Formula	Space group	Theory	Result
monoclinic La3Al2Si4	C2/m	DFT-r2SCAN	mean Bader charge (La) 1.35 e; mean Bader charge (Al) 1.08 e; mean Bader charge (Si) -1.55 e
monoclinic Cs2AcBiSe4	P2/m	r2SCAN+rVV10	mean Bader charge (Cs) 0.77 e; mean Bader charge (Bi) 1.19 e; mean Bader charge (Ac) 2.00 e; mean Bader charge (Se) -1.18 e
RuPt3	P4/mmm	DFT-r2SCAN	mean Bader charge (Ru) 0.43 e; mean Bader charge (Pt) -0.14 e
orthorhombic FeCo7	Fmmm	DFT-r2SCAN	mean Bader charge (Fe) 0.27 e; mean Bader charge (Co) -0.04 e
rhombohedral CrTi3Sn2(PO4)6	R3	r2SCAN+U	mean Bader charge (Cr) 2.00 e; mean Bader charge (Ti) 2.41 e; mean Bader charge (Sn) 1.56 e; mean Bader charge (P) 3.90 e; mean Bader charge (O) -1.49 e
orthorhombic TbPdSn	Pnma	DFT-r2SCAN	mean Bader charge (Tb) 1.59 e; mean Bader charge (Pd) -1.18 e; mean Bader charge (Sn) -0.41 e
BaScMgBi2	I-4m2	r2SCAN+rVV10	mean Bader charge (Ba) 1.29 e; mean Bader charge (Sc) 1.37 e; mean Bader charge (Mg) 1.45 e; mean Bader charge (Bi) -2.05 e
cubic Rb2HgF6	Fm-3m	DFT-r2SCAN	mean Bader charge (Rb) 0.92 e; mean Bader charge (Hg) 1.75 e; mean Bader charge (F) -0.60 e